DFT results

r²SCAN+rVV10 gives amorphous Ge-Se-S-P (27 at.% Se, 22 at.% S and 12 at.% P, balance Ge) (remark: a learned potential made the glass) a harmonic phonon specific heat at 100 K of 0.246 kJ/(kg K), a harmonic phonon specific heat at 150 K of 0.310 kJ/(kg K), a harmonic phonon specific heat at 200 K of 0.346 kJ/(kg K), a harmonic phonon specific heat at 250 K of 0.366 kJ/(kg K), a harmonic phonon specific heat at room temperature of 0.379 kJ/(kg K) and a harmonic phonon specific heat at 400 K of 0.393 kJ/(kg K).
r²SCAN+rVV10 gives amorphous Te-S-Si (45 at.% S and 5 at.% Si, balance Te) (remark: a learned potential made the glass) a harmonic phonon specific heat at 500 K of 0.304 kJ/(kg K) and a harmonic phonon specific heat at 600 K of 0.307 kJ/(kg K).